Computed values

[r2SCAN meta-GGA] Ge2 Ni1 Pd1 Ti2 (Pm): average electron effective mass = 1.10 m₀